First-principles data

r2SCAN with spin–orbit coupling run on sodium pyrosulphate [P-1], holes (remark: The holes are so heavy that they may hop rather than move in bands, which the calculation assumes) finished: S (300 K, doping 1e+18 cm⁻³) = 722 μV K⁻¹, S (300 K, doping 1e+19 cm⁻³) = 524 μV K⁻¹, S (300 K, doping 1e+20 cm⁻³) = 326 μV K⁻¹, S (300 K, doping 1e+21 cm⁻³) = 132 μV K⁻¹
revTPSS run on K2AgAuZrTe4 [C222] finished: atomic volume = 33.0 Å^3/atom
r2SCAN+U run on TlCrF4 [C2/c] finished: atomic volume = 14.6 Å^3/atom
r2SCAN+rVV10 with HSE06 band edges run on TeO2(110) [P41212]/Ag3AsS4(010) [Pmn21] heterointerface finished: VBM of TeO2 relative to Ag3AsS4 = -0.906 eV, CBM of TeO2 relative to Ag3AsS4 = 1.63 eV
GAM run on Ga2InAs2Sb [P3m1] (remark: doubtful: differences from other cells or methods may come from unequal k-meshes, smearings or other settings) finished: modulus of rigidity (Hill average) = 28.37 GPa, VRH-averaged elastic modulus E = 69.21 GPa, second-order elastic constant C11 = 80.98 GPa, second-order elastic constant C12 = 24.22 GPa, second-order elastic constant C13 = 16.06 GPa, second-order elastic constant C33 = 96.27 GPa
r2SCAN+rVV10 run on BaSnO3(110) [Pm-3m] covered by CdS(110) [F-43m], coincidence cell 3 finished: work of separation = 0.694 J m-2, shortest distance across the interface = 1.64 Å, interfacial dipole = 0.322 eV
DFT (r2SCAN) run on calcite-type AlBO3 [R-3c] finished: εs = 8.2
DFT (r2SCAN) run on CuNb3Se6 [P63/mcm] finished: ε″ (interband, 0.5 eV) = 9.5, ε″ (interband, 0.75 eV) = 4.0, ε″ (interband, 1 eV) = 2.3, ε″ (interband, 1.25 eV) = 2.3, ε″ (interband, 1.5 eV) = 2.1, ε″ (interband, 2 eV) = 7.1
DFT (r2SCAN) run on Mg3Ta6O11 [P-3m1], (01-11) surface plane, terminated by a half layer of Mg, with Ta4O5 beneath finished: work function = 3.42 eV
DFT (r2SCAN) run on amorphous zirconium-oxygen (33.3 at.% Zr and 66.7 at.% O), Ag at the Zr position, mean of the sampled sites, Fermi energy at the valence band edge, μ_Ag from fcc Ag, μ_Zr from ω-Zr (remark: the same calculation in HSE06 failed its lab check; a learned potential made the glass) finished: defect formation energy E_f in the 0 charge state = 12.44 eV, defect formation energy E_f in the -1 charge state = 12.76 eV, defect formation energy E_f in the -2 charge state = 14.08 eV, defect formation energy E_f in the -3 charge state = 15.83 eV
M11 run on BaCaCdSb2 [Cmc21], ε = +3% along [100], all other strain components zero finished: calculated lowest direct bandgap = 5.273 eV
DFT (r2SCAN) run on Bi12NbO20 [I23] finished: zero-point volume expansion = 0.54 % of volume, average atomic volume at 300 K = 16.87 Å^3/atom, density at 300 K = 8.71 g/cm3, static bulk modulus = 54 GPa, 0 K bulk modulus = 52 GPa, 300 K bulk modulus = 50 GPa
hybrid DFT (HSE06) run on NaCu2SbCl6 [R-3] finished: calculated E_gap = 3.23 eV
hybrid DFT (HSE06) run on Ti4Si2CN [P-3m1] finished: E_f = -1.11 eV per atom
r2SCAN+U shifted to the HSE06 gap run on Mn(VO)2(PO4)2 [P21/c] finished: refractive index at 589 nm in a direction 21° from the a axis = 1.88, index of refraction along b at a wavelength of 589 nm = 1.89, principal refractive index at 589 nm (axis inclined 21° to c) = 2.24
DFT (r2SCAN) run on Cu2In2SeS3 [C2], (110) surface, ending in Cu over S, from the bulk band edges finished: surface electron affinity (EA) = 5.00 eV